Simulation summary

Ba9Ga4 (space group I4/m) was studied in r2SCAN, where its formation energy relative to the convex hull equals 23 meV/atom, its E_coh per atom equals 2.57 eV/atom, its D(E_F) equals 1.24 per eV per atom, its bare linear specific-heat coefficient γ_b equals 38.0 mJ/(mol K²) and its crystal density equals 4.66 g/cm^3.
Within r2SCAN, Rh2SnAs (space group P21/m, monoclinic) is found to have a formation energy relative to the convex hull of 31 meV/atom, an E_coh per atom of 4.80 eV/atom, a D(E_F) of 0.18 per eV per atom, a bare linear specific-heat coefficient γ_b of 1.72 mJ/(mol K²), a crystal density of 9.71 g/cm^3 and a formation energy with SOC of -0.545 eV/atom.
Within r²SCAN+rVV10, CaYSe2 (space group R-3m, rhombohedral) is found to have a formation energy relative to the convex hull of 16 meV/atom, an E_coh per atom of 5.17 eV/atom, a D(E_F) of 0.36 per eV per atom, a bare linear specific-heat coefficient γ_b of 3.40 mJ/(mol K²) and a crystal density of 4.88 g/cm^3.
Y12MgCu6 (space group Im-3, cubic) was studied in r2SCAN, where its formation energy relative to the convex hull equals 17 meV/atom, its E_coh per atom equals 4.07 eV/atom, its D(E_F) equals 0.54 per eV per atom, its bare linear specific-heat coefficient γ_b equals 24.3 mJ/(mol K²) and its crystal density equals 5.00 g/cm^3.
Within r2SCAN, BaNiCuSi (space group P-6m2, hexagonal) is found to have a formation energy relative to the convex hull of 38 meV/atom, an E_coh per atom of 4.18 eV/atom, a D(E_F) of 0.54 per eV per atom, a bare linear specific-heat coefficient γ_b of 5.12 mJ/(mol K²) and a crystal density of 5.84 g/cm^3.
Within r2SCAN, LaIr2SnP (space group P4/nmm, tetragonal) is found to have a formation energy relative to the convex hull of 32 meV/atom, an E_coh per atom of 5.87 eV/atom, a D(E_F) of 0.34 per eV per atom, a bare linear specific-heat coefficient γ_b of 4.05 mJ/(mol K²), a crystal density of 11.78 g/cm^3 and a formation energy with SOC of -0.896 eV/atom.
V6FeNi (space group Pm-3, cubic) was studied in r2SCAN, where its formation energy relative to the convex hull equals 0.0 meV/atom, its E_coh per atom equals 4.80 eV/atom, its D(E_F) equals 0.69 per eV per atom, its bare linear specific-heat coefficient γ_b equals 13.04 mJ/(mol K²) and its crystal density equals 7.01 g/cm^3.
Sc3P (space group Pnma, orthorhombic) was studied in r2SCAN, where its formation energy relative to the convex hull equals 0.0 meV/atom, its E_coh per atom equals 4.76 eV/atom, its D(E_F) equals 0.53 per eV per atom, its bare linear specific-heat coefficient γ_b equals 5.00 mJ/(mol K²) and its crystal density equals 3.34 g/cm^3.